Ga2Rh2Sr in #70 was studied in DFT-r2SCAN, where its magnetic moment equals 0.00 μB/formula unit. Within r²SCAN+rVV10, Ag4NaF5 in #87 is found to have a net magnetic moment of 0.00 μB per formula unit. Within DFT-PBE, hexagonal Laves phase Co3Mn2Ge is found to have a net magnetic moment of 11.3 μB/formula unit. cubic Laves phase Co2Zr was studied in B3LYP (remark: in its own antiferromagnetic order), where its total magnetic moment equals 0.00 μB/formula unit. Within AM05, Al3Ni2Mn in #123 is found to have a magnetic moment of 2.04 μB/formula unit. Within DFT-PBE, NiMn2O3 in #164 is found to have a total magnetic moment of 0.00 μB/formula unit. Within PBE+U, CrSc2CsF10 in #51 is found to have a total magnetic moment of 0.00 μB/formula unit. Mo2PbO6 in #225 was studied in DFT-PBEsol, where its total magnetic moment equals 0.00 μB/formula unit.